Computed values

crystal & space group & theory & result \\
\hline
zinc-blende AlAs & F-43m & DFT-PBE & unit-cell volume 188.7 Å³; number of formula units Z 4 \\
Zn3CdS4 & Amm2 & SevenNet-l3i5 (machine-learned potential) & unit-cell volume 363.9 Å³; number of formula units Z 2; volume per atom 22.74 Å³ \\
MnAu5Zn & P4/mmm & DFT-r2SCAN & unit-cell volume (Z = 1) 123.0 Å³ \\
AuHg2BSe2S2 & Pmn21 & DFT-r2SCAN & unit-cell volume (Z = 2) 362.2 Å³ \\
Ti$_7$Fe$_4$Co$_2$ & C2/m & EAM (force field) & unit-cell volume 374.8 Å³; number of atoms in the cell 26 \\
VPd6Tl & Fm-3m & DFT-r2SCAN & unit-cell volume 500.8 Å³; number of atoms in the cell 32 \\
wurtzite aluminum nitride & P6$_3$mc & DFT-r2SCAN & unit-cell volume (Z = 2) 41.60 Å³ \\
Ta$_3$WO$_8$ & C2/m & PET-OMAD-S (machine-learned potential) & unit-cell volume 275.9 Å³; number of formula units Z 2; volume per atom 11.49 Å³ \\
Co$_3$CuAl$_4$ & P2/m & DFT-r2SCAN & unit-cell volume 94.76 Å³; number of atoms in the cell 8; volume per atom 11.84 Å³ \\
sodium selenide (Na$_2$Se) & Pnma & DFT-r2SCAN & unit-cell volume 286.0 Å³; number of atoms in the cell 12 \\
ordered GeHf$_{0.5}$Ti$_{0.5}$O$_3$ & Fm-3m & MACE-MPA-0 (machine-learned potential) & unit-cell volume (40 atoms) 510.8 Å³ \\
dizirconium silicide (Zr$_2$Si) & I4/mcm & r2SCAN+SOC & unit-cell volume 232.8 Å³; number of formula units Z 4 \\
In$_4$SeS$_3$ & Cm & HSE06+D3(BJ) & unit-cell volume 419.1 Å³; number of formula units Z 2 \\
NbRuN & P4/nmm & DFT-PBEsol & unit-cell volume (Z = 2) 70.59 Å³ \\
LiInTe2 & R3m & DFT-PBE & unit-cell volume (hexagonal axes) 405.8 Å³; number of atoms in the cell 12; volume per atom 33.82 Å³ \\
Ba$_4$Au$_8$SnBiAs$_6$ & I-42m & PET-OMat-S (machine-learned potential) & unit-cell volume 1001 Å³; number of formula units Z 2 \\
PTO (PbTiO$_3$) & Amm2 & DFT-PBE & unit-cell volume (Z = 2) 130.4 Å³ \\
Hf3ZrTi2Ni2 & I4mm & PET-OMat-S (machine-learned potential) & unit-cell volume 285.7 Å³; number of formula units Z 2 \\
anatase hafnia & - & DFT-PBE & unit-cell volume 169.7 Å³; number of atoms in the cell 12 \\
ordered SnSSe$_{0.25}$Te$_{0.75}$ & Pm & PBE+D3(BJ) & unit-cell volume (12 atoms) 326.7 Å³; volume per atom 27.23 Å³ \\
rock-salt zirconium monocarbide & Fm-3m & PET-MAD-S 1.6 (machine-learned potential) & unit-cell volume 105.4 Å³; number of formula units Z 4; volume per atom 13.18 Å³ \\
GeSi7 & P3m1 & DFT-PBEsol & unit-cell volume 162.3 Å³; number of formula units Z 1 \\
niobium dioxide (NbO$_2$) & I4$_1$/a & DFT-PBE & unit-cell volume (48 atoms) 571.1 Å³ \\
plattnerite (lead(IV) oxide) & - & LAK & unit-cell volume (Z = 2) 87.56 Å³ \\